1. Ti2TaMoNi2 (P4mm): PBEsol crystal density 9.567 g/cc, average nearest-neighbour interatomic distance 2.575 Å, cell parameter a 3.138 Å, unit-cell edge length c 8.640 Å, mean first-shell distance at the Ni site 2.672 Å
2. GaZn₂O₂N (Cmc2₁), p-type carriers: r²SCAN + spin-orbit coupling S (900 K, doping 1e+18 cm⁻³) 817 μV/K, S (900 K, doping 1e+19 cm⁻³) 619 μV/K, S (900 K, doping 1e+20 cm⁻³) 422 μV/K, S (900 K, doping 1e+21 cm⁻³) 233 μV/K
3. rock-salt TaC (Fm-3m), -1% biaxial strain in the (110) plane: HSE06 DOS within ~0.2 eV of E_F 0.254 states/eV per atom, mean magnitude of the group velocity on the Fermi surface 11.72 10⁵ m/s, strain energy E_s 4.838 meV atom⁻¹, average in-plane normal stress (+ tensile, − compressive) -7.447 GPa
4. InAgTeSe (Pna2₁): r²SCAN+rVV10 bulk modulus B 48 GPa
5. Mo₂WNbSe₈ (Cm), Va_{Se}⁰ (site 4 of 8), 24-atom simulation cell: GFN1-xTB (tight binding) DOS within ~0.4 eV of E_F 0.548 states/eV per atom
6. MnAl2SeS3 (P1), at 600 K: r2SCAN phonon frequency at which cumulative κ_lat reaches 50% of the total 45 1/cm, phonon frequency at which cumulative κ_lat reaches 90% of the total 92 1/cm
7. Cd₂RbKSb₂Cl₁₂ (C2): SCAN calculated min. direct gap 3.744 eV
8. Pd₁₄TaZr (P4/mmm): r2SCAN main component V_zz of the EFG tensor at Zr -1.45 ×10²¹ V/m², EFG asymmetry parameter η at the Zr site 0.00, magnitude of e²qQ/h at the Zr site 6.17 MHz, maximum zirconium nuclear quadrupole resonance (NQR) frequency 1.85 MHz, main component V_zz of the EFG tensor at Ta -6.82 ×10²¹ V/m², EFG asymmetry parameter η at the Ta site 0.00
9. amorphous HfO2 on SiGe: r²SCAN with hybrid band edges, after melting in r²SCAN (remark: this method failed its lab check) electron tunneling barrier 1.958 eV, hole tunneling barrier 3.394 eV
10. MgPt2In (Pmm2): r2SCAN abs. cross section per particle volume (small sphere in water, 400–700 nm) 22 μm²/μm³, abs. cross section per particle volume (small sphere in water, 700–1350 nm) 5.5 μm²/μm³
11. Cs2US3 (C2/m): r²SCAN+rVV10 absolute value of the spin moment μ_S at the U site (SOC included) 1.78 μ_B
12. Al₄ZnS₇ (Pmn2₁), at T = 300 K: r²SCAN+rVV10 phonon frequency at which cumulative κ_lat reaches 50% of the total 39 1/cm, phonon frequency at which cumulative κ_lat reaches 90% of the total 163 1/cm